Task: estimate the r2SCAN+rVV10 result for MnPtSe4 (space group C2/m).
Answer: constant-volume heat capacity (Cv, 50 K) 43.2 J/(mol K), constant-volume heat capacity (Cv, 100 K) 96.0 J/(mol K), constant-volume heat capacity (Cv, 200 K) 132.0 J/(mol K), constant-volume heat capacity (Cv, 298 K) 141.0 J/(mol K), constant-volume heat capacity (Cv, 600 K) 147.6 J/(mol K) and constant-volume heat capacity (Cv, 1000 K) 148.8 J/(mol K)

Q: What does DFT-r2SCAN give for Sr5Cu2O8 (space group I4/mmm)?
A: The constant-volume heat capacity (Cv, 50 K) is 58 J/(mol K), the constant-volume heat capacity (Cv, 100 K) is 150 J/(mol K), the constant-volume heat capacity (Cv, 200 K) is 261 J/(mol K), the constant-volume heat capacity (Cv, 298 K) is 312 J/(mol K), the constant-volume heat capacity (Cv, 600 K) is 356 J/(mol K) and the constant-volume heat capacity (Cv, 1000 K) is 368 J/(mol K).

Q: What does DFT-r2SCAN give for NiRh2S4 (space group Fd-3m)?
A: The constant-volume heat capacity (Cv, 50 K) is 25.9 J/(mol K), the constant-volume heat capacity (Cv, 100 K) is 77.0 J/(mol K), the constant-volume heat capacity (Cv, 200 K) is 135.1 J/(mol K), the constant-volume heat capacity (Cv, 298 K) is 154.7 J/(mol K), the constant-volume heat capacity (Cv, 600 K) is 169.4 J/(mol K) and the constant-volume heat capacity (Cv, 1000 K) is 172.9 J/(mol K).

Q: What does DFT-r2SCAN give for Zr4CuP (space group P4/mcc)?
A: The constant-volume heat capacity (Cv, 50 K) is 37.8 J/(mol K), the constant-volume heat capacity (Cv, 100 K) is 94.2 J/(mol K), the constant-volume heat capacity (Cv, 200 K) is 130.8 J/(mol K), the constant-volume heat capacity (Cv, 298 K) is 140.4 J/(mol K), the constant-volume heat capacity (Cv, 600 K) is 147.6 J/(mol K) and the constant-volume heat capacity (Cv, 1000 K) is 148.8 J/(mol K).

Task: estimate the r2SCAN+U result for BiCrSnO6 (space group P42nm).
Answer: constant-volume heat capacity (Cv, 50 K) 20.7 J/(mol K), constant-volume heat capacity (Cv, 100 K) 63.9 J/(mol K), constant-volume heat capacity (Cv, 200 K) 130.5 J/(mol K), constant-volume heat capacity (Cv, 298 K) 168.3 J/(mol K), constant-volume heat capacity (Cv, 600 K) 207.0 J/(mol K) and constant-volume heat capacity (Cv, 1000 K) 217.8 J/(mol K)

Task: estimate the DFT-r2SCAN result for MnFe2Sn3 (space group Cmmm).
Answer: constant-volume heat capacity (Cv, 50 K) 45.0 J/(mol K), constant-volume heat capacity (Cv, 100 K) 98.4 J/(mol K), constant-volume heat capacity (Cv, 200 K) 132.6 J/(mol K), constant-volume heat capacity (Cv, 298 K) 141.6 J/(mol K), constant-volume heat capacity (Cv, 600 K) 147.6 J/(mol K) and constant-volume heat capacity (Cv, 1000 K) 148.8 J/(mol K)

Task: estimate the DFT-r2SCAN result for CaYCuTeS2 (space group Cmcm).
Answer: constant-volume heat capacity (Cv, 50 K) 46.2 J/(mol K), constant-volume heat capacity (Cv, 100 K) 96.0 J/(mol K), constant-volume heat capacity (Cv, 200 K) 131.4 J/(mol K), constant-volume heat capacity (Cv, 298 K) 141.0 J/(mol K), constant-volume heat capacity (Cv, 600 K) 147.6 J/(mol K) and constant-volume heat capacity (Cv, 1000 K) 148.8 J/(mol K)

Task: estimate the DFT-r2SCAN result for ScTiSbO6 (space group P-31c).
Answer: constant-volume heat capacity (Cv, 50 K) 16.2 J/(mol K), constant-volume heat capacity (Cv, 100 K) 54.0 J/(mol K), constant-volume heat capacity (Cv, 200 K) 125.1 J/(mol K), constant-volume heat capacity (Cv, 298 K) 164.7 J/(mol K), constant-volume heat capacity (Cv, 600 K) 206.1 J/(mol K) and constant-volume heat capacity (Cv, 1000 K) 217.8 J/(mol K)

Q: What does DFT-r2SCAN give for CaYO(BO3) (space group Pnma)?
A: The constant-volume heat capacity (Cv, 50 K) is 14.7 J/(mol K), the constant-volume heat capacity (Cv, 100 K) is 49.7 J/(mol K), the constant-volume heat capacity (Cv, 200 K) is 96.6 J/(mol K), the constant-volume heat capacity (Cv, 298 K) is 121.8 J/(mol K), the constant-volume heat capacity (Cv, 600 K) is 154.0 J/(mol K) and the constant-volume heat capacity (Cv, 1000 K) is 165.9 J/(mol K).

Task: estimate the r2SCAN+rVV10 result for C4H6ClLiN2 (space group Pca21).
Answer: constant-volume heat capacity (Cv, 50 K) 62 J/(mol K), constant-volume heat capacity (Cv, 100 K) 105 J/(mol K), constant-volume heat capacity (Cv, 200 K) 148 J/(mol K), constant-volume heat capacity (Cv, 298 K) 175 J/(mol K), constant-volume heat capacity (Cv, 600 K) 232 J/(mol K) and constant-volume heat capacity (Cv, 1000 K) 277 J/(mol K)

Q: What does r2SCAN+U give for Sr2Mn(OH)6 (space group P21/c)?
A: The constant-volume heat capacity (Cv, 50 K) is 44 J/(mol K), the constant-volume heat capacity (Cv, 100 K) is 112 J/(mol K), the constant-volume heat capacity (Cv, 200 K) is 194 J/(mol K), the constant-volume heat capacity (Cv, 298 K) is 238 J/(mol K), the constant-volume heat capacity (Cv, 600 K) is 294 J/(mol K) and the constant-volume heat capacity (Cv, 1000 K) is 320 J/(mol K).

Task: estimate the r2SCAN+U result for MnMoO3(SeO3)·H2O (space group P-1).
Answer: constant-volume heat capacity (Cv, 50 K) 40 J/(mol K), constant-volume heat capacity (Cv, 100 K) 94 J/(mol K), constant-volume heat capacity (Cv, 200 K) 163 J/(mol K), constant-volume heat capacity (Cv, 298 K) 203 J/(mol K), constant-volume heat capacity (Cv, 600 K) 253 J/(mol K) and constant-volume heat capacity (Cv, 1000 K) 274 J/(mol K)

Task: estimate the r2SCAN+rVV10 result for Ba2MgSb2 (space group Ibam).
Answer: constant-volume heat capacity (Cv, 50 K) 67.0 J/(mol K), constant-volume heat capacity (Cv, 100 K) 99.0 J/(mol K), constant-volume heat capacity (Cv, 200 K) 116.5 J/(mol K), constant-volume heat capacity (Cv, 298 K) 121.0 J/(mol K), constant-volume heat capacity (Cv, 600 K) 123.5 J/(mol K) and constant-volume heat capacity (Cv, 1000 K) 124.5 J/(mol K)

Q: What does DFT-r2SCAN give for In2AlN3 (space group Cmc21)?
A: The constant-volume heat capacity (Cv, 50 K) is 18.0 J/(mol K), the constant-volume heat capacity (Cv, 100 K) is 43.2 J/(mol K), the constant-volume heat capacity (Cv, 200 K) is 82.2 J/(mol K), the constant-volume heat capacity (Cv, 298 K) is 108.0 J/(mol K), the constant-volume heat capacity (Cv, 600 K) is 136.2 J/(mol K) and the constant-volume heat capacity (Cv, 1000 K) is 144.6 J/(mol K).

Task: estimate the r2SCAN+rVV10 result for borane-ammonia complex (NH3BH3) (space group Cmc21).
Answer: constant-volume heat capacity (Cv, 50 K) 13.6 J/(mol K), constant-volume heat capacity (Cv, 100 K) 33.6 J/(mol K), constant-volume heat capacity (Cv, 200 K) 52.8 J/(mol K), constant-volume heat capacity (Cv, 298 K) 68.0 J/(mol K), constant-volume heat capacity (Cv, 600 K) 110.4 J/(mol K) and constant-volume heat capacity (Cv, 1000 K) 144.8 J/(mol K)

Task: estimate the DFT-r2SCAN result for ordered PtSe0.25S0.75 (space group P-4m2).
Answer: constant-volume heat capacity (Cv, 50 K) 12.4 J/(mol K), constant-volume heat capacity (Cv, 100 K) 25.0 J/(mol K), constant-volume heat capacity (Cv, 200 K) 38.8 J/(mol K), constant-volume heat capacity (Cv, 298 K) 44.0 J/(mol K), constant-volume heat capacity (Cv, 600 K) 48.2 J/(mol K) and constant-volume heat capacity (Cv, 1000 K) 49.4 J/(mol K)

Q: What does DFT-r2SCAN give for KCuO (space group I4/mmm)?
A: The constant-volume heat capacity (Cv, 50 K) is 20.7 J/(mol K), the constant-volume heat capacity (Cv, 100 K) is 41.4 J/(mol K), the constant-volume heat capacity (Cv, 200 K) is 57.6 J/(mol K), the constant-volume heat capacity (Cv, 298 K) is 64.8 J/(mol K), the constant-volume heat capacity (Cv, 600 K) is 71.7 J/(mol K) and the constant-volume heat capacity (Cv, 1000 K) is 73.8 J/(mol K).

Q: What does DFT-r2SCAN give for Ga3VO7 (space group R3m)?
A: The constant-volume heat capacity (Cv, 50 K) is 31 J/(mol K), the constant-volume heat capacity (Cv, 100 K) is 82 J/(mol K), the constant-volume heat capacity (Cv, 200 K) is 158 J/(mol K), the constant-volume heat capacity (Cv, 298 K) is 200 J/(mol K), the constant-volume heat capacity (Cv, 600 K) is 249 J/(mol K) and the constant-volume heat capacity (Cv, 1000 K) is 264 J/(mol K).

Task: estimate the DFT-r2SCAN result for Mg4Nb2O9 (space group P-3c1).
Answer: constant-volume heat capacity (Cv, 50 K) 21 J/(mol K), constant-volume heat capacity (Cv, 100 K) 86 J/(mol K), constant-volume heat capacity (Cv, 200 K) 210 J/(mol K), constant-volume heat capacity (Cv, 298 K) 276 J/(mol K), constant-volume heat capacity (Cv, 600 K) 344 J/(mol K) and constant-volume heat capacity (Cv, 1000 K) 363 J/(mol K)

Task: estimate the r2SCAN+U+rVV10 result for cubic cesium sodium iron chloride (Cs2NaFeCl6).
Answer: constant-volume heat capacity (Cv, 50 K) 103 J/(mol K), constant-volume heat capacity (Cv, 100 K) 179 J/(mol K), constant-volume heat capacity (Cv, 200 K) 226 J/(mol K), constant-volume heat capacity (Cv, 298 K) 238 J/(mol K), constant-volume heat capacity (Cv, 600 K) 247 J/(mol K) and constant-volume heat capacity (Cv, 1000 K) 248 J/(mol K)

Task: estimate the DFT-r2SCAN result for Sr3MgPdO6 (space group R-3c).
Answer: constant-volume heat capacity (Cv, 50 K) 33 J/(mol K), constant-volume heat capacity (Cv, 100 K) 99 J/(mol K), constant-volume heat capacity (Cv, 200 K) 185 J/(mol K), constant-volume heat capacity (Cv, 298 K) 223 J/(mol K), constant-volume heat capacity (Cv, 600 K) 260 J/(mol K) and constant-volume heat capacity (Cv, 1000 K) 268 J/(mol K)

Q: What does DFT-r2SCAN give for AuAl5S8 (space group F-43m)?
A: The constant-volume heat capacity (Cv, 50 K) is 50 J/(mol K), the constant-volume heat capacity (Cv, 100 K) is 139 J/(mol K), the constant-volume heat capacity (Cv, 200 K) is 256 J/(mol K), the constant-volume heat capacity (Cv, 298 K) is 301 J/(mol K), the constant-volume heat capacity (Cv, 600 K) is 336 J/(mol K) and the constant-volume heat capacity (Cv, 1000 K) is 344 J/(mol K).

Task: estimate the DFT-r2SCAN result for tellurium(VI) oxide (TeO3) (space group R-3c).
Answer: constant-volume heat capacity (Cv, 50 K) 5.6 J/(mol K), constant-volume heat capacity (Cv, 100 K) 23.2 J/(mol K), constant-volume heat capacity (Cv, 200 K) 53.6 J/(mol K), constant-volume heat capacity (Cv, 298 K) 70.8 J/(mol K), constant-volume heat capacity (Cv, 600 K) 90.4 J/(mol K) and constant-volume heat capacity (Cv, 1000 K) 96.0 J/(mol K)

Task: estimate the DFT-r2SCAN result for KEr(SO4)2 (space group P21/c).
Answer: constant-volume heat capacity (Cv, 50 K) 46 J/(mol K), constant-volume heat capacity (Cv, 100 K) 101 J/(mol K), constant-volume heat capacity (Cv, 200 K) 161 J/(mol K), constant-volume heat capacity (Cv, 298 K) 198 J/(mol K), constant-volume heat capacity (Cv, 600 K) 257 J/(mol K) and constant-volume heat capacity (Cv, 1000 K) 282 J/(mol K)

Q: What does DFT-r2SCAN give for MgPd3O6 (space group Cmmm)?
A: The constant-volume heat capacity (Cv, 50 K) is 18 J/(mol K), the constant-volume heat capacity (Cv, 100 K) is 62 J/(mol K), the constant-volume heat capacity (Cv, 200 K) is 136 J/(mol K), the constant-volume heat capacity (Cv, 298 K) is 181 J/(mol K), the constant-volume heat capacity (Cv, 600 K) is 228 J/(mol K) and the constant-volume heat capacity (Cv, 1000 K) is 241 J/(mol K).

Task: estimate the r2SCAN+rVV10 result for Sr2AuAs (space group Fm-3m).
Answer: constant-volume heat capacity (Cv, 50 K) 57.2 J/(mol K), constant-volume heat capacity (Cv, 100 K) 84.8 J/(mol K), constant-volume heat capacity (Cv, 200 K) 95.6 J/(mol K), constant-volume heat capacity (Cv, 298 K) 98.0 J/(mol K), constant-volume heat capacity (Cv, 600 K) 99.2 J/(mol K) and constant-volume heat capacity (Cv, 1000 K) 99.6 J/(mol K)

Q: What does r2SCAN+U give for Li7UO6 (space group R3)?
A: The constant-volume heat capacity (Cv, 50 K) is 21 J/(mol K), the constant-volume heat capacity (Cv, 100 K) is 78 J/(mol K), the constant-volume heat capacity (Cv, 200 K) is 195 J/(mol K), the constant-volume heat capacity (Cv, 298 K) is 259 J/(mol K), the constant-volume heat capacity (Cv, 600 K) is 322 J/(mol K) and the constant-volume heat capacity (Cv, 1000 K) is 339 J/(mol K).

Q: What does r2SCAN+rVV10 give for BaAu2GeS4 (space group I222)?
A: The constant-volume heat capacity (Cv, 50 K) is 76.0 J/(mol K), the constant-volume heat capacity (Cv, 100 K) is 121.6 J/(mol K), the constant-volume heat capacity (Cv, 200 K) is 167.2 J/(mol K), the constant-volume heat capacity (Cv, 298 K) is 183.2 J/(mol K), the constant-volume heat capacity (Cv, 600 K) is 195.2 J/(mol K) and the constant-volume heat capacity (Cv, 1000 K) is 197.6 J/(mol K).

Task: estimate the DFT-r2SCAN result for iridium(IV) sulfide (IrS2) (space group Pnma).
Answer: constant-volume heat capacity (Cv, 50 K) 9.3 J/(mol K), constant-volume heat capacity (Cv, 100 K) 27.6 J/(mol K), constant-volume heat capacity (Cv, 200 K) 53.7 J/(mol K), constant-volume heat capacity (Cv, 298 K) 63.6 J/(mol K), constant-volume heat capacity (Cv, 600 K) 71.7 J/(mol K) and constant-volume heat capacity (Cv, 1000 K) 73.8 J/(mol K)
In experiments on it, the heat capacity is 65.9 J/(mol K) (298.15 K).

Task: estimate the DFT-r2SCAN result for iron mononitride (FeN) (space group F-43m).
Answer: constant-volume heat capacity (Cv, 50 K) 4.8 J/(mol K), constant-volume heat capacity (Cv, 100 K) 14.8 J/(mol K), constant-volume heat capacity (Cv, 200 K) 29.0 J/(mol K), constant-volume heat capacity (Cv, 298 K) 37.6 J/(mol K), constant-volume heat capacity (Cv, 600 K) 46.2 J/(mol K) and constant-volume heat capacity (Cv, 1000 K) 48.4 J/(mol K)

Q: What does DFT-r2SCAN give for K4UO2(PO4)2 (space group P42/nmc)?
A: The constant-volume heat capacity (Cv, 50 K) is 100 J/(mol K), the constant-volume heat capacity (Cv, 100 K) is 189 J/(mol K), the constant-volume heat capacity (Cv, 200 K) is 270 J/(mol K), the constant-volume heat capacity (Cv, 298 K) is 316 J/(mol K), the constant-volume heat capacity (Cv, 600 K) is 382 J/(mol K) and the constant-volume heat capacity (Cv, 1000 K) is 406 J/(mol K).

Task: estimate the DFT-r2SCAN result for cuprous nitride (Cu3N) (space group Pm-3m).
Answer: constant-volume heat capacity (Cv, 50 K) 30.0 J/(mol K), constant-volume heat capacity (Cv, 100 K) 54.0 J/(mol K), constant-volume heat capacity (Cv, 200 K) 73.2 J/(mol K), constant-volume heat capacity (Cv, 298 K) 83.6 J/(mol K), constant-volume heat capacity (Cv, 600 K) 94.4 J/(mol K) and constant-volume heat capacity (Cv, 1000 K) 97.6 J/(mol K)
Experiment gives it a heat capacity of 22 cal/(mol K) (298 K).